DFT results

monoclinic Sn(SO4)2 (space group P21/c) by r2SCAN shifted to the HSE06 gap => n∞ 1.65, electronic part of the relative permittivity (εel) 2.71, optical constant n at 589 nm 1.66, long-wavelength Δn 0.008, birefringence (λ = 589 nm) 0.008, Abbe value 58
bct Sn (space group I4/mmm) by r²SCAN => net spin moment 0.00 Bohr magnetons per atom